Calculated properties

Compound & Symmetry & System & Theory & Remark & r2SCAN+U phonon thermal conductivity in the b direction at 300 K from the Boltzmann transport equation with one element's atomic mass changed [W/(m K)] & r²SCAN+U Boltzmann transport lattice thermal conductivity κ_lat along c at 300 K with one element assigned a different mass [W/(m K)] \\
\hline
NaCrGe2O6 & C2/c & temperature: 300, mass of: Na, mass: 7.0 & Boltzmann equation in r2SCAN+U, with Na's mass set to 7 & without scattering by spins & 5.41 & 7.86 \\